Within G0W0 from r2SCAN, with spin-orbit coupling where it matters, at 300 K, MgO₄Zn₃ (space group Cm) is found to have a G0W0 hole density-of-states effective mass of 2.36 m₀.